Simulation summary

Na2Li2OSe (R-3m) | DFT (PBEsol) | unit cell volume (hexagonal axes, Z = 3) 313.1 Å³ | volume per atom 17.39 Å³
Zr4Rh3Co (Pm) | r2SCAN+rVV10 | unit cell volume (8 atoms) 139.4 Å³